Simulation summary

When RePr3O7 [Cmcm] is calculated with r²SCAN, the MFA critical temperature neglecting the 4f magnetic moments is 294 K and the Curie-Weiss temperature ΘCW (4f moments not included) is -259 K.